When PtZnIn2 (P63/mmc) is calculated with r2SCAN+SOC, the conventional cell volume is 154.3 Å³ and the number of formula units Z is 2.
When Ir2ZnB2 (I4/mmm) is calculated with r²SCAN, the unit-cell volume (Z = 2) is 115.6 Å³ and the volume per atom is 11.56 Å³.
We ran r²SCAN on La₃Co (P6₃/mcm) and found that its volume of the unit cell is 255.0 Å³, its number of formula units Z is 2 and its volume per atom is 31.88 Å³.
We ran LDA on Hf₅W (Cmmm) and found that its unit-cell volume is 237.6 Å³, its number of formula units Z is 2 and its volume per atom is 19.80 Å³.
When InTaF₆ (R3̄m) is calculated with r²SCAN, the unit cell volume (hexagonal axes) is 406.1 Å³ and the number of atoms in the cell is 24.
We ran HSE on Sr₃Sn₂O₇ (Cmcm) and found that its unit cell volume (48 atoms) is 678.2 Å³ and its volume per atom is 14.13 Å³.
When wurtzite copper monochloride (P6₃mc) is calculated with GGA-PBEsol, the volume of the unit cell is 74.89 Å³ and the number of atoms in the cell is 4.
When CaLa₂Si₂S₂ (R3̄m) is calculated with r²SCAN, the volume of the conventional unit cell (hexagonal axes, Z = 6) is 980.7 Å³ and the volume per atom is 23.35 Å³.
We ran r2SCAN+rVV10 on HgAu₂S₂ (C2/c) and found that its unit cell volume (Z = 4) is 490.8 Å³.
We ran HSE on ScHf2N (Cmmm) and found that its unit-cell volume (Z = 2) is 142.8 Å³.
When Ge3Si5 (I-42m) is calculated with HSE, the cell volume V (16 atoms) is 336.8 Å³.
When FePt₂Ni (Cmmm) is calculated with HSE, the conventional cell volume is 110.3 Å³ and the number of atoms in the cell is 8.